Simulation summary

Formula; Space group; System; Method; Remark; Lowest Γ-point phonon frequency excluding acoustic modes (imaginary reported as negative) [cm⁻¹]
sodium cadmium iridium hydride (NaCdIrH6); F-43m, No. 216; pressure: 2.5 GPa; DFT-LDA; -; 85.80
B2PSb; R3m; -1% uniaxial strain along [11-20]; DFT (PBEsol); doubtful: differences from other cells or methods may come from unequal k-meshes, smearings or other settings; 81.79
Pt-Cd compound Pt3Cd; Pm-3m, No. 221; keeping the Pt3In lattice; MACE-MPA-0 (machine-learned potential); -; 87.67
molybdenum silicide (MoSi); P2_13, No. 198; -; MACE-MPA-0 (machine-learned potential); -; 107.3